Computed values

PtSn(10-10) (P63/mmc)/potassium cuprate(III) (110) (Cmcm) | r2SCAN+rVV10 (remark: this method failed a lab check: work of separation) | work of separation 0.76 J/m²
V3B2(110) (P4/mbm)/hafnium oxide (100) (P42/nmc) | r2SCAN+rVV10 (remark: this method failed a lab check: work of separation) | work of separation 2.24 J/m²
P63/mmc Ti(0001) on C2/m Al2O3(100) | r2SCAN+rVV10 (remark: this method failed a lab check: work of separation) | work of separation 1.28 J/m²
I4/mcm V5Si3(100) on Pm-3m Ca3SnO(100) | r2SCAN+rVV10 (remark: this method failed a lab check: work of separation) | work of separation 2.37 J/m²
magnesium(0001) on top of B-terminated scandium diboride (11−21) (aluminium diboride type) | r2SCAN+rVV10 | work of separation 2.62 J/m² | work of adhesion (at most twice the metal's surface energy) 1.33 J/m² | contact angle 0 degrees | spacing 1.51 Å
P6/mmm TaB2(10-12) on Fm-3m CaO(100) | r2SCAN+rVV10 (remark: this method failed a lab check: work of separation) | work of separation 1.34 J/m²
silver sulfate (001) (Fddd)/indium nitride (10-10) (P63mc) | r2SCAN+rVV10 | work of separation 1.40 J/m² | shortest distance across 2.13 Å | interface dipole 0.91 eV
cobalt(111) (Fm-3m)/indium fluoride (0001) (R-3c) | r2SCAN+rVV10 (remark: this method failed a lab check: work of separation) | work of separation 0.861 J/m²
iron borate (0001) (R-3c)/hafnium disulfide (0001) (P-3m1) | r2SCAN+rVV10 | work of separation 0.22 J/m² | shortest distance across 2.86 Å | interface dipole 0.08 eV
chrome carbide (100) (Pnma)/PZT 50/50 (110) (I4mm) [perovskite (100)] | r2SCAN+rVV10 (remark: this method failed a lab check: work of separation) | work of separation 2.66 J/m²
calcium stannate (01-12) (R-3)/zinc germanium arsenide (101) (I-42d) | r2SCAN+rVV10 | work of separation 0.731 J/m² | shortest distance across 1.97 Å | interface dipole -0.999 eV
gallium arsenide (110) (F-43m)/magnesium selenide (100) (Fm-3m) | r2SCAN+rVV10 | work of separation 0.52 J/m² | shortest distance across 2.68 Å | interface dipole 0.96 eV
nickel monoaluminide (110) on top of ditantalum silicide (101) (CuAl2 type) | r2SCAN+rVV10 | work of separation 3.74 J/m² | work of adhesion (at most twice the metal's surface energy) 3.74 J/m² | spacing 1.76 Å
SrPd5(0001) (P6/mmm)/holmium monosulfide (100) (Fm-3m) | r2SCAN+rVV10 | work of separation 2.82 J/m² | shortest distance across 2.56 Å | contact potential 2.69 eV
P42/mnm SnO2(110) on P63mc ZnO(10-10) | r2SCAN+rVV10 | work of separation 1.20 J/m² | shortest distance across 1.91 Å | interface dipole 0.636 eV
nickel monoaluminide (110) (Pm-3m)/Ti3AlN(110) (Pm-3m) | r2SCAN+rVV10 | work of separation 3.88 J/m² | shortest distance across 2.35 Å | contact potential 1.45 eV
molybdenum(110) on top of Sr-terminated strontium hafnate (010) (orthorhombic perovskite type) | r2SCAN+rVV10 (remark: this method failed a lab check: a work of adhesion's change between two substrates) | work of separation 1.12 J/m² | work of adhesion (at most twice the metal's surface energy) 1.12 J/m² | contact angle 132 degrees
nickel fluoride (100) (P42/mnm)/strontium titanate (110) (Pm-3m) | r2SCAN+rVV10 | work of separation 1.96 J/m² | shortest distance across 1.94 Å | interface dipole 1.60 eV
SrMg2As2(0001) (P-3m1)/yttrium oxyfluoride (0001) (R-3m), lattice match 3 | r2SCAN+rVV10 | work of separation 0.431 J/m² | shortest distance across 2.05 Å | interface dipole 0.903 eV
LaZn(110) (Pm-3m)/lutetium pyrosilicate (110) (C2/m) | r2SCAN+rVV10 (remark: this method failed a lab check: work of separation) | work of separation 1.08 J/m²
lanthanum bismuthide (100) (Fm-3m)/sodium magnesium fluoride (101) (Pnma) | r2SCAN+rVV10 (remark: this method failed a lab check: work of separation) | work of separation 0.50 J/m²
zinc metatitanate (0001) (R-3)/zirconium disulfide (0001) (P-3m1) | r2SCAN+rVV10 | work of separation 0.487 J/m² | shortest distance across 2.51 Å | interface dipole 0.460 eV
scandium diboride (10-11) (P6/mmm)/Ru5Si3(010) (Pbam) | r2SCAN+rVV10 | work of separation 3.68 J/m² | shortest distance across 2.04 Å | contact potential -0.76 eV
MnPd(101) (P4/mmm)/disilicon dinitride oxide (110) (Cmc21) | r2SCAN+rVV10 (remark: this method failed a lab check: work of separation) | work of separation 1.93 J/m²
NbIr(100) (P4/mmm)/ruthenium(0001) (P63/mmc), lattice match 3 | r2SCAN+rVV10 | work of separation 4.76 J/m² | shortest distance across 2.48 Å | contact potential -0.526 eV
aluminum(110) (Fm-3m)/antimony selenide (100) (Pnma), lattice match 2 | r2SCAN+rVV10 (remark: this method failed a lab check: work of separation) | work of separation 0.805 J/m²
scandium arsenide (100) (Fm-3m)/indium nitride (10-10) (P63mc) | r2SCAN+rVV10 (remark: this method failed a lab check: work of separation) | work of separation 1.40 J/m²
LiRhO2(0001) (R-3m)/yttrium chromite (110) (Pnma) | r2SCAN+rVV10 | work of separation 1.37 J/m² | shortest distance across 1.86 Å | interface dipole -0.219 eV
P42/mmc PtS(100) on P-3m1 HfS2(0001) | r2SCAN+rVV10 | work of separation 0.87 J/m² | shortest distance across 2.41 Å | interface dipole -0.09 eV
ruthenium(10-10) (P63/mmc)/lanthanum disilicate (001) (P21/c) | r2SCAN+rVV10 (remark: this method failed a lab check: work of separation) | work of separation 1.47 J/m²
Sn(100) on LaInO3(001) (orthorhombic perovskite structure) | r2SCAN+rVV10 (remark: this method failed a lab check: a work of adhesion's change between two substrates) | work of separation 0.90 J/m² | work of adhesion (at most twice the metal's surface energy) 0.90 J/m² | contact angle 59 degrees